Calculated properties

We ran r2SCAN on TbAs (Fm-3m) and found that its volume of the conventional unit cell (Z = 4) is 198.5 Å³ and its volume per atom is 24.81 Å³.

We ran r2SCAN on TiWRu3Co2Ni (I212121) and found that its unit cell volume (32 atoms) is 408.4 Å³ and its volume per atom is 12.76 Å³.

We ran r2SCAN on InBF4 (F-43m) and found that its unit-cell volume (Z = 4) is 396.5 Å³.

When Zr2Ge2PI (P4mm) is calculated with PBE, the volume of the unit cell (6 atoms) is 125.9 Å³ and the volume per atom is 20.99 Å³.

When BeZnGe2As4 (I-4) is calculated with PET-OMat-S (machine-learned potential), the unit cell volume is 350.1 Å³, the number of formula units Z is 2 and the volume per atom is 21.88 Å³.

We ran PET-MAD-S 1.6 (machine-learned potential) on Cd2SSe (P3m1) and found that its unit cell volume is 108.1 Å³, its number of formula units Z is 1 and its volume per atom is 27.02 Å³.

We ran r2SCAN on NaMg2AlSe2S2 (Fmm2) and found that its unit cell volume is 782.1 Å³ and its number of atoms in the cell is 32.

We ran HSE06 on tetragonal scheelite BiVO4 and found that its conventional cell volume is 303.7 Å³ and its number of formula units Z is 4.

When Ti3PtN (Pm-3m) is calculated with TPSS, the cell volume V is 68.24 Å³, the number of formula units Z is 1 and the volume per atom is 13.65 Å³.

When ScGa3O6 (P-6m2) is calculated with SevenNet-l3i5 (machine-learned potential), the cell volume is 113.0 Å³ and the number of atoms in the cell is 10.

When FeGaIrO6 (Cmmm) is calculated with r2SCAN+U, the unit-cell volume (Z = 4) is 373.0 Å³.

We ran r2SCAN on Ba2MnTeO6 (Fm-3m) (remark: not the ground state) and found that its unit-cell volume (Z = 4) is 556.1 Å³.

When orthorhombic PbCl2 is calculated with r2SCAN+rVV10, the cell volume (Z = 4) is 309.8 Å³.

When Ga3AlPAs3 (Pmm2) is calculated with r2SCAN, the unit cell volume is 177.2 Å³ and the number of formula units Z is 1.

When spinel ZnCr2S4 (Fd-3m) is calculated with OFR2, the cell volume is 973.8 Å³ and the number of atoms in the cell is 56.

When VRuCo2 (P4/mmm) is calculated with BEEF-vdW, the volume of the conventional unit cell is 47.67 Å³ and the number of atoms in the cell is 4.

We ran r2SCAN on Lu2ThS4 (Cmmm) and found that its cell volume V (Z = 2) is 323.0 Å³ and its volume per atom is 23.07 Å³.

When Ba2Ge2HF (Amm2) is calculated with r2SCAN, the volume of the conventional unit cell (12 atoms) is 294.5 Å³.

We ran PET-OMat-S (machine-learned potential) on FeNiF4 (Cmmm) and found that its cell volume V is 145.9 Å³ and its number of formula units Z is 2.

We ran MACE-MPA-0 (machine-learned potential) on CrNbO4 (I41md) and found that its cell volume is 272.8 Å³ and its number of atoms in the cell is 24.

We ran r2SCAN on Sc2Rh3Al9 (C2/c) and found that its unit cell volume is 884.8 Å³ and its number of formula units Z is 4.

When Pd6Cu (R-3) is calculated with r2SCAN+SOC, the cell volume (hexagonal axes, Z = 3) is 304.4 Å³.

We ran r2SCAN on BaNbO3 (P63/mmc) and found that its conventional cell volume is 291.2 Å³ and its number of formula units Z is 4.

When CsB3O5 (P212121) is calculated with PBE, the unit cell volume is 520.9 Å³, the number of formula units Z is 4 and the volume per atom is 14.47 Å³.